DFT (r2SCAN) run on hexagonal N6Nb5 (space group P6_3/mcm, No. 193), F at an interstitial site (F_i) finished: binding energy of one added F atom = 0.14 eV, volume that one added F atom takes up = 8.0 Å³, change of the cell's net moment with one F atom added = 0.00 μB